Calculated properties

Calculations on iron substituting for gallium in Sr3Ga2P4 (space group C2/c) with r2SCAN with HSE06 band edges yield a zero phonon line (hole capture at charge -1) of 0.93 eV, a relaxation energy (hole capture at charge -1) of 0.23 eV, a mean phonon energy (hole capture at charge -1) of 27 meV, a lower bound on the Huang Rhys factor (hole capture at charge -1) of 8.5, a classical barrier to nonradiative capture (hole capture at charge -1) of 0.54 eV and an emission peak if radiative (hole capture at charge -1) of 0.70 eV.